Computed values

crystal & space group & method & result \\
\hline
V6NiSb & Pm-3 & r2SCAN & conventional cell volume 110.3 Å³; number of atoms in the cell 8 \\
C8H19NO8 & P-1 & r2SCAN+rVV10 & unit cell volume (Z = 2) 551.5 Å³ \\